{"formula": "NiSe", "sg": "R-3m", "xc": "r²SCAN+rVV10", "field gradient Vzz (Ni) [×10²¹ V/m²]": 4.63, "field gradient's asymmetry (Ni)": 0.00, "quadrupole coupling size (Ni) [MHz]": 18.1, "highest NQR line (Ni) [MHz]": 9.06, "field gradient Vzz (Se) [×10²¹ V/m²]": -3.07, "field gradient's asymmetry (Se)": 0.00}
{"formula": "K2Li2ZrS4", "sg": "C2/m", "xc": "r²SCAN", "field gradient Vzz (K) [×10²¹ V/m²]": -1.19, "field gradient's asymmetry (K)": 0.11, "quadrupole coupling size (K) [MHz]": 1.73, "highest NQR line (K) [MHz]": 0.869, "field gradient Vzz (Li) [×10²¹ V/m²]": -0.036, "field gradient's asymmetry (Li)": 0.71}
{"formula": "RbPrS2", "sg": "R-3m", "xc": "r²SCAN+rVV10", "field gradient Vzz (Rb) [×10²¹ V/m²]": -4.98, "field gradient's asymmetry (Rb)": 0.00, "quadrupole coupling size (Rb) [MHz]": 16.1, "highest NQR line (Rb) [MHz]": 8.03, "field gradient Vzz (S) [×10²¹ V/m²]": 0.083, "field gradient's asymmetry (S)": 0.00}
{"formula": "Zn2CrF6", "sg": "P21/c", "xc": "r²SCAN+U", "field gradient Vzz (Zn) [×10²¹ V/m²]": -2.87, "field gradient's asymmetry (Zn)": 0.63, "quadrupole coupling size (Zn) [MHz]": 8.47, "highest NQR line (Zn) [MHz]": 2.38, "field gradient Vzz (Cr) [×10²¹ V/m²]": -6.98, "field gradient's asymmetry (Cr)": 0.48}
{"formula": "AgTeSe2", "sg": "I4mm", "xc": "r²SCAN", "field gradient Vzz (Ag) [×10²¹ V/m²]": 3.95, "field gradient's asymmetry (Ag)": 0.00, "field gradient Vzz (Te) [×10²¹ V/m²]": 0.57, "field gradient's asymmetry (Te)": 0.00}
{"formula": "Zr2Pd3Au3", "sg": "R32", "xc": "r²SCAN", "field gradient Vzz (Zr) [×10²¹ V/m²]": 0.31, "field gradient's asymmetry (Zr)": 0.00, "quadrupole coupling size (Zr) [MHz]": 1.32, "highest NQR line (Zr) [MHz]": 0.395, "field gradient Vzz (Pd) [×10²¹ V/m²]": -6.75, "field gradient's asymmetry (Pd)": 0.04}
{"formula": "AgGaSiS4", "sg": "I-4", "xc": "r²SCAN", "field gradient Vzz (Si) [×10²¹ V/m²]": 0.89, "field gradient's asymmetry (Si)": 0.00, "field gradient Vzz (S) [×10²¹ V/m²]": -10.8, "field gradient's asymmetry (S)": 0.90, "quadrupole coupling size (S) [MHz]": 18.2, "highest NQR line (S) [MHz]": 10.2}
{"formula": "CsCeBeSe4", "sg": "P21/m", "xc": "r²SCAN+rVV10", "field gradient Vzz (Cs) [×10²¹ V/m²]": 6.04, "field gradient's asymmetry (Cs)": 0.35, "quadrupole coupling size (Cs) [MHz]": 0.501, "highest NQR line (Cs) [MHz]": 0.106, "field gradient Vzz (Be) [×10²¹ V/m²]": 0.37, "field gradient's asymmetry (Be)": 0.64}
{"formula": "Ba2Mg3ZnSn4", "sg": "P-4m2", "xc": "r²SCAN", "field gradient Vzz (Ba) [×10²¹ V/m²]": 3.48, "field gradient's asymmetry (Ba)": 0.28, "quadrupole coupling size (Ba) [MHz]": 19.9, "highest NQR line (Ba) [MHz]": 10.1, "field gradient Vzz (Zn) [×10²¹ V/m²]": -0.75, "field gradient's asymmetry (Zn)": 0.00}
{"formula": "La3PtAg", "sg": "P-1", "xc": "r²SCAN", "field gradient Vzz (Ag) [×10²¹ V/m²]": 7.55, "field gradient's asymmetry (Ag)": 0.59}
{"formula": "YAlSi", "sg": "I41md", "xc": "r²SCAN", "field gradient Vzz (Si) [×10²¹ V/m²]": -0.21, "field gradient's asymmetry (Si)": 0.13}
{"formula": "Y2ScGa", "sg": "P4/mmm", "xc": "r²SCAN", "field gradient Vzz (Ga) [×10²¹ V/m²]": -4.13, "field gradient's asymmetry (Ga)": 0.00, "quadrupole coupling size (Ga) [MHz]": 17.1, "highest NQR line (Ga) [MHz]": 8.54}
{"formula": "Sc3GaS2", "sg": "Immm", "xc": "r²SCAN", "field gradient Vzz (Ga) [×10²¹ V/m²]": 7.60, "field gradient's asymmetry (Ga)": 0.42, "quadrupole coupling size (Ga) [MHz]": 31.4, "highest NQR line (Ga) [MHz]": 16.2, "field gradient Vzz (S) [×10²¹ V/m²]": 0.46, "field gradient's asymmetry (S)": 0.80}
{"formula": "Co2HTeO6", "sg": "P1", "xc": "r²SCAN+U", "field gradient Vzz (H) [×10²¹ V/m²]": 3.76, "field gradient's asymmetry (H)": 0.07, "quadrupole coupling size (H) [MHz]": 0.260, "highest NQR line (H) [MHz]": 0.199, "field gradient Vzz (Te) [×10²¹ V/m²]": -12.6, "field gradient's asymmetry (Te)": 0.91}
{"formula": "CaLaNiPd", "sg": "Amm2", "xc": "r²SCAN", "field gradient Vzz (Ca) [×10²¹ V/m²]": -0.55, "field gradient's asymmetry (Ca)": 0.15, "quadrupole coupling size (Ca) [MHz]": 0.542, "highest NQR line (Ca) [MHz]": 0.116, "field gradient Vzz (La) [×10²¹ V/m²]": -2.04, "field gradient's asymmetry (La)": 0.32}
{"formula": "Na2GaAlTe4", "sg": "I-4", "xc": "r²SCAN+rVV10", "field gradient Vzz (Ga) [×10²¹ V/m²]": 2.66, "field gradient's asymmetry (Ga)": 0.00, "quadrupole coupling size (Ga) [MHz]": 11.0, "highest NQR line (Ga) [MHz]": 5.50, "field gradient Vzz (Al) [×10²¹ V/m²]": 1.28, "field gradient's asymmetry (Al)": 0.00}
{"formula": "Hf2ZrCo2", "sg": "P4/mbm", "xc": "r²SCAN", "field gradient Vzz (Hf) [×10²¹ V/m²]": -16.2, "field gradient's asymmetry (Hf)": 0.88, "quadrupole coupling size (Hf) [MHz]": 1317, "highest NQR line (Hf) [MHz]": 258, "field gradient Vzz (Zr) [×10²¹ V/m²]": 11.3, "field gradient's asymmetry (Zr)": 0.00}
{"formula": "YZnPO", "sg": "P4/nmm", "xc": "r²SCAN", "field gradient Vzz (P) [×10²¹ V/m²]": -0.29, "field gradient's asymmetry (P)": 0.00, "field gradient Vzz (O) [×10²¹ V/m²]": 0.90, "field gradient's asymmetry (O)": 0.00, "quadrupole coupling size (O) [MHz]": 0.559, "highest NQR line (O) [MHz]": 0.168}
{"formula": "Ba2Ag2NpS5", "sg": "C2/m", "xc": "r²SCAN+rVV10", "field gradient Vzz (Ag) [×10²¹ V/m²]": 6.79, "field gradient's asymmetry (Ag)": 0.28, "field gradient Vzz (Ba) [×10²¹ V/m²]": 7.51, "field gradient's asymmetry (Ba)": 0.35, "quadrupole coupling size (Ba) [MHz]": 42.9, "highest NQR line (Ba) [MHz]": 21.9}
{"formula": "Na3Ca2PaS6", "sg": "C2/m", "xc": "r²SCAN", "field gradient Vzz (Ca) [×10²¹ V/m²]": 0.84, "field gradient's asymmetry (Ca)": 0.12, "quadrupole coupling size (Ca) [MHz]": 0.826, "highest NQR line (Ca) [MHz]": 0.177, "field gradient Vzz (Pa) [×10²¹ V/m²]": 5.64, "field gradient's asymmetry (Pa)": 0.51}
{"formula": "MgCrZn4", "sg": "F-43m", "xc": "r²SCAN", "field gradient Vzz (Mg) [×10²¹ V/m²]": 0.00, "field gradient Vzz (Cr) [×10²¹ V/m²]": 0.00, "field gradient Vzz (Zn) [×10²¹ V/m²]": -1.37, "field gradient's asymmetry (Zn)": 0.00, "quadrupole coupling size (Zn) [MHz]": 4.04, "highest NQR line (Zn) [MHz]": 1.21}
{"formula": "CeMo6S8", "sg": "R-3", "xc": "r²SCAN", "field gradient Vzz (Mo) [×10²¹ V/m²]": 3.22, "field gradient's asymmetry (Mo)": 0.98, "quadrupole coupling size (Mo) [MHz]": 1.71, "highest NQR line (Mo) [MHz]": 0.454}
{"formula": "C13H11Br2NO", "sg": "P-1", "xc": "r²SCAN+rVV10", "field gradient Vzz (O) [×10²¹ V/m²]": -14.0, "field gradient's asymmetry (O)": 0.81, "quadrupole coupling size (O) [MHz]": 8.66, "highest NQR line (O) [MHz]": 2.37, "field gradient Vzz (N) [×10²¹ V/m²]": -2.14, "field gradient's asymmetry (N)": 0.35}
{"formula": "Pd3Bi", "sg": "P63/mmc", "xc": "r²SCAN", "field gradient Vzz (Pd) [×10²¹ V/m²]": 3.35, "field gradient's asymmetry (Pd)": 0.07, "quadrupole coupling size (Pd) [MHz]": 53.5, "highest NQR line (Pd) [MHz]": 16.0, "field gradient Vzz (Bi) [×10²¹ V/m²]": -9.40, "field gradient's asymmetry (Bi)": 0.00}
{"formula": "Eu2ZnP2", "sg": "Cmc21", "xc": "r²SCAN", "field gradient Vzz (Zn) [×10²¹ V/m²]": 3.39, "field gradient's asymmetry (Zn)": 0.97, "quadrupole coupling size (Zn) [MHz]": 10.0, "highest NQR line (Zn) [MHz]": 2.66}
{"formula": "TlFe2SnCl8", "sg": "P1", "xc": "r²SCAN+U+rVV10", "field gradient Vzz (Tl) [×10²¹ V/m²]": -4.52, "field gradient's asymmetry (Tl)": 0.83, "field gradient Vzz (Sn) [×10²¹ V/m²]": -13.1, "field gradient's asymmetry (Sn)": 0.56}
{"formula": "C6H22B10Ge2", "sg": "P2/c", "xc": "r²SCAN+rVV10", "field gradient Vzz (Ge) [×10²¹ V/m²]": 15.5, "field gradient's asymmetry (Ge)": 0.26, "quadrupole coupling size (Ge) [MHz]": 73.4, "highest NQR line (Ge) [MHz]": 12.2}
{"formula": "BaMn3O6", "sg": "C2/m", "xc": "r²SCAN+U", "field gradient Vzz (Ba) [×10²¹ V/m²]": -8.18, "field gradient's asymmetry (Ba)": 0.41, "quadrupole coupling size (Ba) [MHz]": 46.7, "highest NQR line (Ba) [MHz]": 24.0}
{"formula": "Mg6PdIn5", "sg": "Cmmm", "xc": "r²SCAN", "field gradient Vzz (Pd) [×10²¹ V/m²]": 2.21, "field gradient's asymmetry (Pd)": 0.48, "quadrupole coupling size (Pd) [MHz]": 35.3, "highest NQR line (Pd) [MHz]": 10.2}
{"formula": "K3PO4", "sg": "Pnma", "xc": "r²SCAN", "field gradient Vzz (P) [×10²¹ V/m²]": 0.47, "field gradient's asymmetry (P)": 0.84}
{"formula": "Hf3Fe8In", "sg": "R3m", "xc": "r²SCAN", "field gradient Vzz (In) [×10²¹ V/m²]": 0.59, "field gradient's asymmetry (In)": 0.00, "quadrupole coupling size (In) [MHz]": 10.9, "highest NQR line (In) [MHz]": 1.82}
{"formula": "SrRh2Ga", "sg": "R-3m", "xc": "r²SCAN", "field gradient Vzz (Rh) [×10²¹ V/m²]": -7.79, "field gradient's asymmetry (Rh)": 0.19}